compound	theory	remark	refractive index at 1550 nm
amorphous germanium-arsenic-antimony-selenium (14 at.% Ge, 26 at.% As, 18 at.% Sb and 42 at.% Se)	r²SCAN with HSE06's shift	a learned potential made the glass	3.590
amorphous germanium-antimony-tellurium-selenium (10 at.% Ge, 21 at.% Sb, 59 at.% Te and 10 at.% Se)	r²SCAN with HSE06's shift	a learned potential made the glass	4.641